First-principles data

Ba5Ga2As (I4/mcm, #140); r2SCAN; electrons per atom (filled shells, Ba 5p) 6.0; band centre from the Fermi level (filled shells, Ba 5p) -14.41 eV; electrons per atom (filled shells, Ga 4s) 1.5; band centre from the Fermi level (filled shells, Ga 4s) -5.66 eV; electrons per atom (filled shells, Ga 4p) 3.1; electrons per atom (filled shells, As 4s) 1.8
NaNbS2 (P63/mmc, #194); r2SCAN; electrons per atom (filled shells, Nb 4d) 4.2; electrons per atom (filled shells, S 3p) 4.7; band centre from the valence band top (filled shells, S 3p) -4.41 eV
Pt5Cu7 (C222, #21); r2SCAN; electrons per atom (filled shells, Pt 5d) 9.1; band centre from the Fermi level (filled shells, Pt 5d) -3.52 eV; electrons per atom (filled shells, Cu 3d) 9.8; band centre from the Fermi level (filled shells, Cu 3d) -2.57 eV
Cs3Ag2AcF9 (P-3m1, #164); r2SCAN; electrons per atom (filled shells, Cs 5p) 5.9; band centre from the Fermi level (filled shells, Cs 5p) -7.50 eV; electrons per atom (filled shells, Ag 4d) 9.6; band centre from the Fermi level (filled shells, Ag 4d) -2.20 eV; electrons per atom (filled shells, Ac 6d) 0.9; band centre from the Fermi level (filled shells, Ac 6d) -4.64 eV